Q: What does r²SCAN+rVV10 give for amorphous Si72Ti16Al12 oxide (remark: a learned potential made the glass)?
A: The harmonic specific heat at 500 K is 0.942 J/(g K) and the harmonic specific heat at 600 K is 1.00 J/(g K).

Task: estimate the DFT-r2SCAN result for Al4 Ga2 Sr3 in C2/m.
Answer: ε2^inter(0.5 eV) 35, ε2^inter(0.75 eV) 24, ε2^inter(1 eV) 18, ε2^inter(1.25 eV) 21, ε2^inter(1.5 eV) 24 and ε2^inter(2 eV) 26

Q: What does DFT-r2SCAN give for Ag2Cu3Al2 in C2/m (-1% uniaxial strain along [001]) (remark: without LO-TO splitting)?
A: The highest Γ-point phonon frequency is 276 cm-1.

Q: What does DFT-r2SCAN give for Ba2 Nb1 O6 Pr1 in P21/c?
A: The O 2p orbital occupancy per atom is 5.0 and the O 2p-band center vs. VBM (occupied states) is -1.47 eV.

Task: estimate the r²SCAN+rVV10 result for LaMg3(111) [Fm-3m]/NbAs2(20-1) [C2/m].
Answer: work of interfacial separation 2.69 J m⁻², closest atomic contact across the interface 2.55 Å and Φ(LaMg3) − Φ(NbAs2) -2.70 eV

Task: estimate the TASK result for Mn8SeTe7 in P3m1 (remark: not the ground state).
Answer: maximum atom-resolved spin moment 4.618 Bohr magnetons

Task: estimate the DFT-r2SCAN result for Co1 Cu1 Ir1 Ta1 in F-43m.
Answer: Co-site μ_spin magnitude (incl. SOC) 1.35 Bohr magnetons and Ir-site μ_spin magnitude (incl. SOC) 0.19 Bohr magnetons

Task: estimate the strained cells' levels (r²SCAN, without spin-orbit coupling) result for half-Heusler TaFeSb.
Answer: hole deformation potential Ξh 1.5 eV

Task: estimate the DFT-r2SCAN result for Al1 Mg1 Ni2(110) surface in Fm-3m (8.3 Å slab).
Answer: density of electronic states g(E) within roughly 0.2 eV on either side of the Fermi level 0.460 states/eV per atom

Q: What does r²SCAN+rVV10 give for Cr1 Fr2 S2 in Ibam?
A: The hole effective mass along the c axis is 4.0 mₑ, the hole effective mass along [100] is 7.8 mₑ and the hole effective mass along b is 33 mₑ.

Q: What does r²SCAN+rVV10 give for KTlAs2 in Pm?
A: The E_f is -0.29 eV per atom.

Q: What does PBE0@PBE give for Cs3 O8 Ta1 in I-42m?
A: The calculated Eg is 6.35 eV.

Q: What does HSE06+SOC give for As1 Cu1 Li2 in P63/mmc?
A: The intrinsic Seebeck coefficient along the a axis at 300 K is 43 μV K⁻¹, the intrinsic Seebeck coefficient along the a axis at 600 K is 64 μV K⁻¹, the intrinsic Seebeck coefficient along the a axis at 900 K is 72 μV K⁻¹, the intrinsic c-axis thermopower at 300 K is -28 μV K⁻¹, the intrinsic c-axis thermopower at 600 K is -54 μV K⁻¹ and the intrinsic c-axis thermopower at 900 K is -75 μV K⁻¹.

Q: What does rev-vdW-DF2 give for Mo1 O5 Zr1 in P4/nmm?
A: The atomic volume is 14.5 Å³/atom.

Q: What does r²SCAN+SOC give for p-type conduction in praseodymium oxyselenide in P-3m1?
A: The thermoelectric power at 900 K and a carrier density of 1e+18 cm⁻³ is 658 μV K⁻¹, the thermoelectric power at 900 K and a carrier density of 1e+19 cm⁻³ is 460 μV K⁻¹, the thermoelectric power at 900 K and a carrier density of 1e+20 cm⁻³ is 268 μV K⁻¹ and the thermoelectric power at 900 K and a carrier density of 1e+21 cm⁻³ is 114 μV K⁻¹.

Task: estimate the DFT-r2SCAN result for Ca3 Cu6 Ga2 in Im-3m.
Answer: number of electrons per f.u. not assigned to any atom 0.20

Q: What does DFT-r2SCAN give for Al10 La1 Pd2 in Fmmm?
A: The bulk modulus is 100 GPa.

Q: What does r²SCAN+rVV10 give for ZrH2(101) [I4/mmm]/PbTiO3(100) [P4mm] (remark: this method failed a lab check: work of separation)?
A: The work of interfacial separation is 1.87 J m⁻².

Task: estimate the DFT-r2SCAN result for Hf2 N1 Ta1 Zr1 in P4/mmm.
Answer: bare Drude plasma energy 4.56 eV, smallest principal value of unscreened ħω_p 4.46 eV, lowest plasmon excitation energy 19.50 eV, quasi-static Q_LSPR (−ε1/ε2) at 633 nm 0.06, total solar absorptance of an opaque surface 43 % and luminous transmittance T_lum for a 10 nm thin film 24 %

Task: estimate the DFT-r2SCAN result for bismuth zinc oxyborate in Pba2.
Answer: hull distance 0.0 meV atom⁻¹, cohesive energy per atom 5.13 eV per atom, mass per unit volume 7.01 g/cm3 and formation energy E_f calculated with spin–orbit coupling (SOC) -1.858 eV per atom
Measurements on it find a density of 7.036 g/cm³ (orthorhombic, single crystal).

Task: estimate the DFT-r2SCAN result for ordered CuGe0.5Si0.5As2 in I-4.
Answer: second-order elastic constant C11 91.8 GPa, second-order elastic constant C12 78.7 GPa, second-order elastic constant C13 66.7 GPa, second-order elastic constant C33 104 GPa, second-order elastic constant C44 23.8 GPa and second-order elastic constant C66 42.5 GPa

Task: estimate the DFT-r2SCAN result for Ag1 O7 Y4 in C2/m.
Answer: mass per unit volume 5.88 g/cm3

Task: estimate the r²SCAN+U result for F6 Ni1 Pb1(01-15) surface in R-3.
Answer: specific surface energy 0.56 J m⁻²

Task: estimate the r²SCAN with HSE06 band edges result for Mg substituting for Y (MgY) in orthorhombic yttrium trifluoride (remark: further charges may be stable).
Answer: 300 K emission peak width (FWHM) for capture of a CBM electron by the 0 charge state 1.03 eV